We ran PBEsol on Ti substituting for Y in YZn6Ga2 (P4/mmm) (1 in 4) and found that its substitution energy is 2.03 eV.

When Zr_Nb in AuRhNb6 (Pm-3, cubic) (1 in 24) is calculated with PET-OMat-S (machine-learned potential), the substitution energy is -0.14 eV.

We ran HSE06 on Se_P (site 1 of 4) in GaIn3P2As2 (R3m, rhombohedral) (1 in 12) (remark: doubtful: it includes the strain energy of another functional's geometry) and found that its substitution energy is 0.28 eV.

When Ba_Cs in Zn4CsP3 (P4/mmm, tetragonal) (1 in 4) is calculated with optB86b-vdW (remark: doubtful: it includes the strain energy of another functional's geometry), the substitution energy is -0.78 eV.

When Ta substituting for W (12-fold site) in W (Pm-3n) (1 in 32) is calculated with vdW-DF3-opt2, the substitution energy is 0.10 eV.

We ran HSE06 on O_N (site 1 of 3) in Hf4ScN5 (C2/m, monoclinic) (1 in 15) and found that its substitution energy is -0.75 eV.

When Sn_Ga (site 1 of 5) in Ga7CuBa2 (C222, orthorhombic) (1 in 21) is calculated with r²SCAN+SOC (remark: doubtful: it includes the strain energy of another functional's geometry), the substitution energy is 0.18 eV.

We ran mBEEF on P_Si (site 5 of 5) in Ti3Si5C8 (Cm, monoclinic) (1 in 10) (remark: doubtful: it includes the strain energy of another functional's geometry) and found that its substitution energy is 1.02 eV.